With RPBE, we obtain for the (010) surface of NdRhCuGe2 (Cmme) an E_ads(C) from RPBE of 3.15 eV.

With RPBE, we obtain for the (001) facet of Sn2Cu2Gd (No. 129) an E_ads(C) from RPBE of 3.27 eV.

Calculations on the (010) surface of Nd2NiPd (Pnma) with RPBE yield an E_ads(C) from RPBE of 2.18 eV.

Calculations on the (001) surface of Th3In5Po2 (I4/mmm) with RPBE yield an E_ads(C) from RPBE of 3.29 eV, an adsorption energy of CO calculated with the RPBE functional of -0.44 eV and a RPBE adsorption energy difference ΔE_C − ΔE_CO of 3.73 eV.